r²SCAN run on BaTi2F10 [C2/c] finished: absolute value of eQV_zz/h at the titanium nucleus = 21.6 MHz, frequency of the uppermost Ti NQR line = 4.26 MHz
r2SCAN shifted to the HSE06 gap+SOC run on Tl(H2)(SH) [Pmc2_1] finished: long-wavelength refractive index = 2.14, high-frequency dielectric constant = 4.58, index of refraction n for 589 nm light = 2.33, zero-frequency electronic birefringence Δn(0) = 0.222, double refraction for 589 nm light = 0.324, direct absorption onset at α = 1 μm⁻¹ = 2.71 eV
r2SCAN+rVV10 run on C11H20N2O3 [P1] finished: C45 = 0.6 GPa, C46 = 0.5 GPa, C56 = -1.3 GPa
HSE run on Li2CaOsO6 [P2_1/c] finished: theoretical minimum direct band gap = 2.22 eV, theoretical band gap with SOC = 1.91 eV, theoretical minimum direct band gap with spin-orbit coupling = 2.11 eV
r²SCAN run on cobalt metal [Im-3m] finished: real part of the dielectric function at 633 nm = -1.8, imaginary relative permittivity (2nk) at 633 nm = 5.6
r²SCAN run on Na2MgS2 [Ibam] finished: convex hull distance ΔE_hull = 27 meV atom⁻¹, cohesive energy (E_coh) = 3.37 eV atom⁻¹, calculated density = 1.99 g cm⁻³
r²SCAN run on SrPd4Al6 [P-6m2] finished: mean Bader atomic volume of strontium = 17.9 Å^3, mean Bader atomic volume of palladium = 28.6 Å^3, mean Bader atomic volume of aluminum = 9.5 Å^3
PBEsol+SOC run on Sr2CoZnO2Te2 [P3m1] finished: largest on-site spin moment = 2.116 Bohr magnetons, largest single-atom μ_orb (magnitude) = 0.162 Bohr magnetons
r²SCAN run on Sr2PtRuO6 [C2/m] finished: C11 = 171 GPa, C12 = 66.5 GPa, C13 = 72.2 GPa, C22 = 252 GPa, C23 = 136 GPa, C33 = 269 GPa
r²SCAN run on Mg3MnRh3 [R-3m] finished: ωp = 4.18 eV, Fermi-surface rms average of vF = 5.23 ×10⁵ m/s, ρλ = 15.4 ×10⁻¹⁶ Ω m², minimum plasma frequency = 4.05 eV, highest plasma frequency ωp in any direction = 4.24 eV, ρ0λ along the best axis = 15.0 ×10⁻¹⁶ Ω m²
GGA-PBEsol run on MoPt2Au2 [P-3m1], under uniaxial strain of +1% in the [1-100] direction finished: min. optical phonon freq. at Γ (imag. as negative) = 32.72 1/cm
r²SCAN run on Ti4In [Immm] finished: lattice parameter a = 3.075 angstrom, cell length b = 3.921 angstrom, cell length c = 14.98 angstrom, calculated density = 5.630 g cm⁻³, nearest-neighbor distance averaged over all atoms = 2.840 angstrom, average nearest-neighbor distance around Ti (CN = 12) = 2.940 angstrom
HSE run on La3BiO6 [Cmcm] finished: theoretical minimum direct band gap = 4.49 eV
r²SCAN run on Mo2CoB2 [Immm], (011) surface, ending in half a plane of Co over MoB finished: vacuum work function = 4.39 eV
r2SCAN with HSE06 band edges run on Hf3SiO8 [I-42m], substitutional Sm on the Hf site (SmHf), 2a (0, 0, 0) (remark: 4f levels left out) finished: acceptor ionization energy (0/-) = 0.96 eV, (0/-) thermodynamic transition level below the conduction band edge = 5.36 eV
HSE run on Cs2NbCl5F [I4mm] finished: theoretical energy band gap = 2.05 eV
HSE run on Hf3V2C2N3 [R3m] finished: density of states within about 0.2 eV of the Fermi energy = 0.303 states/eV per atom
r2SCAN shifted to the HSE06 gap run on Pb4Gd3BiO14 [R-3m] finished: theoretical onset–gap separation (E_onset − E_gap) = 0.85 eV, direct absorption onset at α = 10 μm⁻¹ = 3.42 eV, direct absorption coefficient at 589 nm = 0.00 per μm, theoretical maximum power conversion efficiency of a 0.5 μm thick solar cell from direct absorption = 2.4 %
mBEEF run on MgHf3N4 [I4/mmm], [001] axis strained by +2.25%, remaining dimensions unchanged finished: density of states within about 0.2 eV of the Fermi energy = 0.190 states/eV per atom, E(ε) − E(0) = 8.008 meV atom⁻¹, uniaxial stress (+ tensile, − compressive) = 10.28 GPa
r2SCANh run on SrGeCl6 [R-3m] finished: theoretical energy band gap = 2.92 eV
r2SCAN+rVV10 run on FeCH3PO3·H2O [P2_1] finished: phonon cutoff frequency = 3673 1/cm, highest Γ-point LO phonon wavenumber = 3673 1/cm, mean phonon frequency = 955 1/cm, first-moment Debye temperature = 1833 K, maximum phonon gap = 1439 1/cm, zero-point energy = 177.7 meV atom⁻¹
r²SCAN run on InHfSbO6 [P-31c], at 600 K finished: frequency below which phonons contribute 50% of κL in 100 nm grains = 77 1/cm, frequency below which phonons contribute 90% of κL in 100 nm grains = 289 1/cm
r2SCAN+SOC run on CuPdSbS3 [P2_12_12_1] finished: r2SCAN+SOC band gap = 0.67 eV
r²SCAN run on Sc7Ge4 [C2/m] finished: formation enthalpy = -0.78 eV atom⁻¹